Pd2AgH2 in P-3m1, no. 164 was studied in DFT (r2SCAN), where its volume of the unit cell (5 atoms) equals 54.95 Å³.
K3La3HfTe8 in R-3m, no. 166 was studied in r2SCAN+rVV10, where its volume of the unit cell (hexagonal axes, 45 atoms) equals 1773 Å³ and its volume per atom equals 39.39 Å³.
Within DFT (r2SCAN), AgZr7O16 in P1, no. 1 is found to have a volume of the unit cell of 273.6 Å³, a number of atoms in the cell of 24 and a volume per atom of 11.40 Å³.
Within PET-MAD-S 1.6 (machine-learned potential), C40 molybdenum disilicide is found to have a volume of the unit cell of 119.1 Å³ and a number of atoms in the cell of 9.
NiZnAl2 in P4/mmm, no. 123 was studied in DFT (r2SCAN), where its volume of the unit cell equals 54.04 Å³ and its number of atoms in the cell equals 4.
Within r2SCAN+rVV10, TlInCl2 in P4/mmm, no. 123 is found to have a volume of the unit cell (Z = 1) of 108.3 Å³ and a volume per atom of 27.07 Å³.
SrYZn2Ga2 in P-3m1, no. 164 was studied in SevenNet-l3i5 (machine-learned potential), where its volume of the unit cell (6 atoms) equals 136.9 Å³.
C7H5N5O3 in Pnma, no. 62 was studied in r2SCAN+rVV10, where its volume of the unit cell (Z = 4) equals 813.6 Å³.